Calculated properties

| Formula | Space group | System | Theory | Remark | Result |
|---|---|---|---|---|---|
| GaN4PZn2 | #82 | conduction electrons | r2SCAN+SOC | - | thermopower at 300 K for a doping level of 1e+18 cm⁻³ -339 μV K⁻¹; thermopower at 300 K for a doping level of 1e+19 cm⁻³ -156 μV K⁻¹; thermopower at 300 K for a doping level of 1e+20 cm⁻³ -43 μV K⁻¹ |
| Nb2NiRh3 | #65 | - | r²SCAN | - | CIELAB lightness L* 83; a* (CIELAB colour) 0.00; b* 0.00; C*_ab 0.00 |
| SiO2-P2O5-Y2O3 glass (molar ratio 76.5:18.5:4.9) | - | - | r2SCAN+rVV10 | a learned potential made the glass; this method failed its lab check; its conductivities tend to be low | k_AF (T = 300 K) 0.749 W/m-K; thermal diffusivity α at 300 K 0.430 mm²/s |
| AgCaGa2Zn2 | #164 | - | r²SCAN | - | Ca 3d contribution to N(E_F) in states per eV per Ca atom 0.46; Ag 4d contribution to N(E_F) in states per eV per Ag atom 0.057; Zn 3d contribution to N(E_F) in states per eV per Zn atom 0.012; Ga 4s contribution to N(E_F) in states per eV per Ga atom 0.032; Ga 4p contribution to N(E_F) in states per eV per Ga atom 0.48 |
| AuNi3 | #12 | - | EAM (force field) | - | polycrystalline shear modulus in the Voigt-Reuss-Hill approximation 43.96 GPa; Hill Young's modulus E_H 119.3 GPa; frequency of the highest optical mode at Γ in the computed cell 258.2 1/cm; Hill-averaged Poisson ratio 0.357; longitudinal sound speed in the polycrystalline material 3.989 km/s; transverse sound velocity v_t of the polycrystalline aggregate 1.880 km/s |
| CoCr2 | #227 | - | LAK | doubtful: a missing or small moment may come from starting with too little spin, or none | average DOS within approximately ±0.2 eV of the Fermi level 0.856 states/eV per atom |
| CaO12Pd3V4(100) surface | #204 | outermost layer 2 O, subsurface 2 O and 4 V | r²SCAN | - | WF 4.81 eV |
| orthorhombic bismuth selenide | #62 | Se-site vacancy (V_{Se}), 4c site (0.22, 0.25, 0.3), most favorable growth conditions for this defect | r2SCAN+rVV10 with HSE06 band edges | further charges may be stable | formation energy in the +2 charge state with the Fermi level at the valence band maximum -1.22 eV; formation energy in the 0 charge state with the Fermi level at the valence band maximum 1.14 eV |
| pyrite-type MgSe2 | Pa-3 | - | r2SCAN+rVV10 | - | average volume per atom 22.3 A^3/atom |
| ordered IrIn0.5Ga0.5 | #123 | - | HSE | - | wavenumber of the lowest-lying optical phonon at the Brillouin zone centre (negative if imaginary) 68.80 1/cm |
| CdZnS2 | Pmc21 | V on Zn's site | r2SCAN with HSE06 band edges | - | emission bandwidth at 300 K for hole capture by a center of charge 0 0.40 eV |
| BeCu2Se4Si | #121 | Li on the Be site (Li_{Be}) | HSE | - | (-/0) level relative to the valence band maximum 0.08 eV; (-/0) level's depth below the conduction band minimum 1.62 eV |
| CaCoSi3 | #107 | - | r²SCAN | - | average volume per atom 15.7 A^3/atom |
| CuLiO2 | #12 | gap: HSE06, wavelength: 365, period: 100, width: 30, height: 150 | Meep, on r2SCAN with the gap of HSE06 | - | wire-grid polarizer extinction ratio at 365 nm 6.6 dB; WGP transmittance at 365 nm 85 % |
| AsO8RbV2 | #147 | - | r²SCAN | - | mean net atomic charge of Rb from Bader analysis 0.91 e; mean net atomic charge of V from Bader analysis 2.28 e; mean net atomic charge of As from Bader analysis 3.00 e; mean net atomic charge of O from Bader analysis -1.06 e |
| Mg2Si2Sr | #139 | - | SCAN+rVV10 | - | formation energy -0.38 eV per atom |